With HSE06, we obtain for Sn₃Ge₂Pb in I4̄m2, no. 119 a formation enthalpy of 0.11 eV atom⁻¹. With PBEsol, we obtain for HfAuAl in P6̄2m, no. 189 a formation enthalpy of -0.61 eV atom⁻¹. With r2SCAN, we obtain for VGaF₃ in Pm3̄m, no. 221 a formation enthalpy of -2.41 eV atom⁻¹. With r2SCAN, we obtain for barium zirconium borate in R3̄c, no. 167 a formation enthalpy of -3.18 eV atom⁻¹.